Computed values

Within LDA, thiourea phase I (CH4N2S) (4 GPa) is found to have a calculated direct band gap of 3.013 eV.
Ho2 Ir2 Si1 (No. 15) was studied in r2SCAN with the coupling to phonons, where its electronic heat capacity coefficient γel (r2SCAN functional) equals 14.11 mJ/(mol K²).
K2Pb2Ge2O7 (P-3) was studied in r²SCAN, where its E(VB) − E(VB−1) equals 0.39 eV.
Within r²SCAN, Zr4FeRh3 (P4/mmm) is found to have a NN Zr–Fe separation of 2.79 Å and a NN Zr–Rh separation of 2.80 Å.
Within r²SCAN, C3 Cl5 Gd6 (No. 12) is found to have a bare Drude plasma energy of 1.51 eV, a lowest principal unscreened plasma frequency of 0.20 eV, a lowest bulk plasmon energy of 0.90 eV, an onset of interband transitions of 1.09 eV, an energy width of the transparent range above the plasmon of 0.18 eV and a solar absorptance of an opaque sample of 74 %.
MgIrGe2 (Cmcm) was studied in r²SCAN, where its electronic DOS at the Fermi energy equals 0.25 per eV per atom.
Ba4 Pd1 (No. 139) was studied in r2SCAN+rVV10, where its Bader partial charge averaged over Ba sites equals 0.49 e and its Bader partial charge averaged over Pd sites equals -1.82 e.
Within r2SCAN+rVV10, Co1 Mg1 S2 (No. 33) is found to have a heat of formation of -1.02 eV/atom.
Mo3 Ta1 W2 (No. 99) was studied in TM, where its density of states within about 0.2 eV of the Fermi energy equals 0.481 states/eV per atom.
C14H28CoN2O12 (P-1) was studied in r2SCAN+U+rVV10, where its effective mass of holes at an angle of 3° to [01−1] equals 8.7 m₀ and its effective mass of holes at an angle of 18° to [011] equals 33 m₀.
Within PET-OMat-S (machine-learned potential), CaAg2Se2 (I4/mmm) is found to have a heat of formation of -0.72 eV/atom.
Within r²SCAN, Cu2 Ga1 Y1 Zn1 (No. 44) is found to have a 4s-projected electron count per Ga site in the occupied bands of 1.3, an occupied Ga 4s band center relative to the Fermi level of -6.79 eV, a 4p-projected electron count per Ga site in the occupied bands of 3.0 and an occupied Ga 4p band center relative to the Fermi level of -2.68 eV.
Ag1 Al3 La2 (No. 69) was studied in r²SCAN, where its volume-specific absorption cross-section σ_abs/V of a small sphere in H₂O (400–700 nm) equals 21 μm²/μm³ and its volume-specific absorption cross-section σ_abs/V of a small sphere in H₂O (700–1350 nm) equals 6.7 μm²/μm³.
Cl6 Cr1 Cs2 Sn1 (No. 139) was studied in r2SCAN+U+rVV10, where its V/N equals 29.3 A^3/atom.
Within r²SCAN, RbLi6TaO6 (R-3m) is found to have an elastic shear modulus of 63.4 GPa, a tensile modulus of 158 GPa, a ν of 0.24, a theoretical density of 4.73 g/cm³, a bulk modulus of 102 GPa and a universal anisotropy of 0.49.
Within r²SCAN, ScTaN (P4/nmm) is found to have a bulk elastic modulus of 202 GPa.
Within r²SCAN, Ba1 Ca1 Ga4 (No. 44) is found to have an absorptive part of the interband relative permittivity at 0.5 eV of 26, an absorptive part of the interband relative permittivity at 0.75 eV of 21, an absorptive part of the interband relative permittivity at 1 eV of 19, an absorptive part of the interband relative permittivity at 1.25 eV of 20, an absorptive part of the interband relative permittivity at 1.5 eV of 29 and an absorptive part of the interband relative permittivity at 2 eV of 32.
Within r²SCAN, ψ-Au3In2 (remark: elastically unstable) is found to have a second-order elastic constant C11 of 109 GPa, a second-order elastic constant C12 of 104 GPa, a second-order elastic constant C13 of 67.8 GPa, a second-order elastic constant C33 of 126 GPa, a second-order elastic constant C44 of 25.2 GPa and a second-order elastic constant C14 of -14.4 GPa.
I-42d CuAlSe2(101) on I-42d ZnGeAs2(101), fit 2 was studied in r2SCAN+rVV10, where its reversible work per unit area to separate the interface into two free surfaces equals 0.77 J/m2, its closest approach of atoms across the junction equals 2.41 Å and its potential step due to the interface dipole equals -0.12 eV.
Within r²SCAN, Au1 Eu3 (No. 62) is found to have a theoretical density of 7.89 g/cm³.
Within r2SCAN+rVV10, the Al(001)/SrVO3(110) (cubic perovskite type) interface (remark: this method failed its lab check) is found to have a reversible work per unit area to separate the interface into two free surfaces of 1.44 J/m2, an interfacial work of adhesion (bounded above by 2γ of the metal) of 1.44 J/m2 and a θc of 78 degrees.
SrLaMnSnO6 (P1) was studied in r2SCAN+U, where its bulk elastic modulus equals 151 GPa.
Within r²SCAN, La1 Rh1 Ti1 (No. 129) is found to have a resistivity–mean free path product along the worst axis of 11.4 ×10⁻¹⁶ Ω m².
Within LDA, As1 Li2 Rb1 (No. 225) is found to have a lowest zone-centre optic mode frequency (negative when imaginary) of 107.8 cm-1.
C32H32N2O3 (C2) was studied in r2SCAN+rVV10, where its electron effective mass mn* (density of states) equals 8.5 m₀, its effective density of states in the conduction band at 300 K equals 6.3e+20 cm⁻³, its gap to the next-higher conduction band equals 0.01 eV, its hole effective mass mp* equals 15 m₀, its hole density-of-states effective mass equals 7.6 m₀ and its effective density of states in the valence band at 300 K equals 5.2e+20 cm⁻³.
Within GGA-PBEsol, B4 Ga3 P7 (No. 160) is found to have a bulk elastic modulus of 116 GPa.
Within r²SCAN, Si1 V5 (No. 65) (remark: metallic, and in good metals electrons carry most of the heat) is found to have a bulk-to-shear modulus ratio of 2.56, a longitudinal sound velocity of 6.81 km/s, a transverse acoustic velocity of 3.45 km/s, an average acoustic velocity of 3.87 km/s, a Debye temperature θD of 489 K and a minimum lattice contribution to the thermal conductivity of 1.4 W m-1 K-1.
Within r²SCAN, D-type thulium sesquisulfide is found to have a CBM effective mass of 0.61 m₀.
Within r2SCAN+U, Ba4 Mn3 O10 (No. 64) is found to have a vibrational free energy at 50 K of 59 meV/atom, a vibrational free energy at 100 K of 57 meV/atom, a vibrational free energy at 200 K of 46 meV/atom, a vibrational free energy at 298 K of 27 meV/atom, a vibrational free energy at 600 K of -69 meV/atom and a vibrational free energy at 1000 K of -253 meV/atom.
Ir1 Ni2 Y6 (No. 71) was studied in r²SCAN, where its heat of formation equals -0.39 eV/atom.
Within r2SCAN+rVV10 with HSE06 band edges, arsenic on the selenium site in Hf1 Se3 Tl2 (No. 11) (Wyckoff site 2e at 0.69, 0.25, 0.01, growth conditions giving the lowest defect formation energy) is found to have an E_form (EF at midgap) of 0.19 eV.
Within r²SCAN, CdNb2O6 (C2/m) (-1.2% biaxial strain in the (001) plane) is found to have a length of lattice vector a of 9.875 Å, a lattice constant b of 3.741 Å, a length of lattice vector c of 7.107 Å, a theoretical density of 5.492 g/cm³, an avg. NN distance rNN of 1.901 Å and a minimum distance from Cd to its nearest neighbors of 2.254 Å. In experiments on unstrained CdNb2O6 (Pbcn), the density is 5.93 g/cm³ (single crystal, 290 K).